Calculated properties

Nb3AlC (space group No. 63), (001)-oriented surface, Nb-terminated, with C beneath and, on the other side, NbAl-terminated, with Nb beneath by DFT-r2SCAN => mean surface energy 2.50 J/m², mean tensile surface stress averaged over directions 3.6 N/m